| Compound | Symmetry | Functional | Result |
|---|---|---|---|
| scandium sulfide (Sc2S3) | C2/c, #15 | PBEsol | cell volume 409.3 Å³; number of atoms in the cell 20 |
| lead copper fluoride (Pb2Cu2F15) | P321, #150 | r²SCAN | cell volume (Z = 1) 253.5 Å³ |
| gallium arsenide (GaAs) | - | PET-MAD (a learned potential that was trained on r2SCAN), at its own relaxed structure and not DFT's | cell volume (8 atoms) 182.6 Å³ |
| strontium silver fluoride (SrAg2F4) | I4/mmm, #139 | r2SCAN+rVV10 | cell volume 202.7 Å³; number of formula units Z 2 |
| intermetallic La12AlSn3 | P4/mmm, #123 | r²SCAN | cell volume 509.8 Å³; number of atoms in the cell 16 |
| Sb4P2TeS3 | Cm, #8 | r2SCAN+D3(BJ) | cell volume 501.2 Å³; number of formula units Z 2 |
| lanthanum aluminum germanide (LaAlGe) | P-6m2, #187 | PET-OMAD-S (machine-learned potential) | cell volume 68.78 Å³; number of atoms in the cell 3 |
| lanthanum nickel silicide (LaNiSi) | I4_1md, #109 | r2SCAN+rVV10 | cell volume 242.6 Å³; number of formula units Z 4 |